Computed values

- Na₃O₆ScY₂ [#12]: MACE-MPA-0 (machine-learned potential) unit-cell volume (Z = 2) 326.0 Å³, volume per atom 13.58 Å³
- Cd₈Hg₃Se₄TcTe₈ [#8]: r2SCAN+rVV10 unit-cell volume 1558 Å³, number of atoms in the cell 48
- GeLi₂Ni₃O₆ [#10]: r2SCAN+U unit-cell volume 108.4 Å³, number of formula units Z 1
- Al₂InN₄Sc [#6]: PET-OMAD-S+D3(BJ) (machine-learned potential) unit-cell volume (8 atoms) 98.78 Å³, volume per atom 12.35 Å³
- HfN₂Zr [#187]: DFT (r2SCAN) unit-cell volume 47.33 Å³, number of atoms in the cell 4
- Co₃Fe₃Hf₄Mn₂ [#2]: MACE-MPA-0 (machine-learned potential) unit-cell volume (Z = 1) 168.4 Å³
- Ag₄₇S₂₄Tl [#38]: r2SCANh unit-cell volume (Z = 2) 2972 Å³
- HgAlS2 [Pbam]: r2SCAN+rVV10 unit-cell volume 370.7 Å³, number of atoms in the cell 16
- CuRh [#221]: hybrid DFT (HSE06) unit-cell volume 25.80 Å³, number of formula units Z 1
- HfN₇Nb₅V [#107]: DFT (r2SCAN) unit-cell volume 299.5 Å³, number of atoms in the cell 28
- pyrite-type MgSe2 [Pa-3]: r2SCAN+rVV10 unit-cell volume (Z = 4) 267.4 Å³
- Th2SbO3 [I4/mmm]: DFT (r2SCAN) unit-cell volume 458.6 Å³, number of atoms in the cell 24
- Cu₂Hf₄LaN₈Y [#38]: HISS unit-cell volume (32 atoms) 391.8 Å³
- YAG (Al₅O₁₂Y₃) [#230]: PBE+D3 unit-cell volume (160 atoms) 1741 Å³, volume per atom 10.88 Å³
- Si₆Sn [#11]: DFT (r2SCAN) unit-cell volume (70 atoms) 1555 Å³
- N₂TiVW₂ [#44]: DFT (PBEsol) unit-cell volume 135.7 Å³, number of formula units Z 2
- Au₄MgPd₇ [#123]: DFT (r2SCAN) unit-cell volume (12 atoms) 190.3 Å³, volume per atom 15.86 Å³
- Au8TeS3Se4 [P3m1]: DFT (LDA) unit-cell volume 376.5 Å³, number of atoms in the cell 16
- CuO₆PdPt₂ [#65]: r2SCAN+U unit-cell volume (Z = 2) 222.0 Å³
- Ba₃In₂O₅Se [#123]: DFT (PBEsol) unit-cell volume (Z = 1) 204.0 Å³
- HfO₄Sn [#65]: PET-MAD-S 1.6+D3(BJ) (machine-learned potential) unit-cell volume 147.0 Å³, number of formula units Z 2, volume per atom 12.25 Å³
- AsCo [#194]: DFT (PBEsol) unit-cell volume (Z = 2) 52.93 Å³
- B₂NaO₆Rb₂Y [#164]: hybrid DFT (HSE06) unit-cell volume 168.1 Å³, number of formula units Z 1
- BiNOSr₄ [#107]: DFT (PBEsol) unit-cell volume (Z = 2) 370.7 Å³
- Li3CoCr3O8 [R-3m]: r2SCAN+U unit-cell volume (hexagonal axes) 413.1 Å³, number of formula units Z 3
- Ge₃O₈Si [#10]: DFT (r2SCAN) unit-cell volume 107.4 Å³, number of formula units Z 1
- HoScO2Br2 [P2/c]: r2SCAN+rVV10 unit-cell volume 1288 Å³, number of atoms in the cell 60
- KLaO₆Sn₂ [#123]: revTPSS unit-cell volume 137.1 Å³, number of atoms in the cell 10
- Al₂GaGe [#160]: DFT (r2SCAN) unit-cell volume (hexagonal axes) 226.0 Å³, number of formula units Z 3, volume per atom 18.83 Å³
- OU [#225]: SCAN unit-cell volume 112.2 Å³, number of atoms in the cell 8, volume per atom 14.03 Å³
- SiV₇ [#139]: MACE-MPA-0 (machine-learned potential) unit-cell volume 209.0 Å³, number of formula units Z 2, volume per atom 13.06 Å³
- CoTaZn₂ [#225]: DFT (r2SCAN) unit-cell volume (16 atoms) 221.1 Å³